Computed values

crystal  symmetry  functional  computed lowest direct bandgap [eV]
BaSnN2  P4/nmm  hybrid DFT (HSE06)  1.016